DFT results

C₂H₂Cl₂Cu₂N₃ (space group Pnna, no. 52) / r2SCAN+rVV10 / Cl atomic magnetic moment μ(Cl): 0.08 Bohr magnetons
Cs2CrCl2F4 (space group I4/mmm) / r2SCAN+U+rVV10 / Cr atomic magnetic moment μ(Cr): 1.61 Bohr magnetons
Fe₇GaAl₄ (space group P3̄m1, no. 164) / DFT (r2SCAN) / Ga atomic magnetic moment μ(Ga): -0.07 Bohr magnetons
CuSe3O9 (space group Cc) / DFT (r2SCAN) / Cu atomic magnetic moment μ(Cu): 0.70 Bohr magnetons